DFT results

Task: estimate the DFT-r2SCAN result for an AuTi/amorphous HfSiO4 stack (remark: a learned potential made the glass).
Answer: vacuum WF of the gate electrode with the dielectric removed 3.678 eV and work of adhesion W_ad for rigid separation 1.751 J m-2

Q: What does r2SCAN + spin-orbit coupling give for Sr3Mg2Cu2Sb4 (strontium magnesium copper antimonide) [P-3m1] (remark: The undoped crystal's own electrons and holes change the coefficient by 10 μV/K or more up to 10¹⁸ per cm³ at 600 K and up to 10¹⁹ at 900 K, and the second set's often at heavier doping and lower temperature too. Those values hang on the gap, and on giving electrons and holes the same relaxation time. r2SCAN usually makes a gap too narrow. HSE06 gives these bands a gap of 0.60 eV)?
A: The intrinsic σ/τ at 300 K is 0.0031 ×10¹⁸ per Ω m s, the intrinsic σ/τ at 600 K is 0.22 ×10¹⁸ per Ω m s and the intrinsic σ/τ at 900 K is 1.1 ×10¹⁸ per Ω m s.

Q: What does DFT-r2SCAN give for Ni12CuGe3 (nickel copper germanide) [P4/mmm]?
A: The Drude plasma energy ħΩ_p is 2.66 eV, the v_F,rms is 1.96 ×10⁵ m/s, the interconnect figure of merit ρλ is 16.2 ×10⁻¹⁶ Ω m², the smallest intraband plasma frequency is 2.01 eV, the maximum Drude plasma frequency is 2.93 eV and the product of resistivity and electron mean free path along the most favourable axis is 13.6 ×10⁻¹⁶ Ω m².

Q: What does r2SCAN with HSE06 band edges give for a vacant O site in CaAs2O6 [P-31m] (at the defect's most favorable μ limit) (remark: further charges may be stable)?
A: The formation energy at the VBM for charge state +2 is -3.44 eV, the formation energy at the VBM for charge state +1 is -0.44 eV, the formation energy at the VBM for charge state 0 is 2.44 eV, the formation energy at the VBM for charge state -1 is 6.98 eV and the formation energy at the VBM for charge state -2 is 11.93 eV.

Q: What does r2SCAN+rVV10 and r2SCAN give for HgZnTe2 [P-4m2]?
A: The orientationally averaged clamped-ion permittivity is 10.44.

Q: What does r2SCAN+rVV10 give for amorphous Sb29Ge21S50 (remark: a learned potential made the glass)?
A: The density is 4.10 g/cc.

Q: What does r2SCAN+U give for Sc7V9O24 (scandium vanadium oxide) [P1]?
A: The stiffness matrix element C44 is 86.5 GPa, the stiffness matrix element C55 is 73.0 GPa, the stiffness matrix element C66 is 88.8 GPa, the stiffness matrix element C14 is -0.2 GPa, the stiffness matrix element C15 is -5.6 GPa and the stiffness matrix element C16 is -1.3 GPa.

Task: estimate the DFT-r2SCAN result for Ti8ON4 [P-4m2].
Answer: interband ε_2 at 3 eV 12 and interband ε_2 at 5 eV 8.1

Task: estimate the r2SCAN+U+rVV10 shifted to the HSE06 gap result for (H3O)Fe(AsF6)2F [Pnma].
Answer: refractive index along the a axis at 589 nm 1.45, index of refraction along b at a wavelength of 589 nm 1.47 and index of refraction along c at a wavelength of 589 nm 1.47

Task: estimate the DFT-HSE06 result for Mg on Ga's site next to a vacancy of Ga in wurtzite GaN [P63mc] (remark: Mg_Ga–v_Ga(+2) can rearrange into a lower defect; the host may rearrange around Mg_Ga–v_Ga(+2); Mg_Ga–v_Ga can rearrange into a lower defect).
Answer: net spin moment at charge +2 2 Bohr magnetons

Q: What does r2SCAN+D3(BJ)-ATM+SOC give for a neutral vacant Te site (site 3 of 3) in Cd2Zn4S3Te3 [P3m1] (relative to the pure elements, supercell of 48 atoms) (remark: doubtful: it includes the strain energy of another functional's geometry)?
A: The energy of formation is 3.67 eV.

Task: estimate the r2SCAN+U+rVV10 result for Cs2PbMnCl6 (cesium lead manganese chloride) [Fm-3m].
Answer: electron effective mass 0.60 m0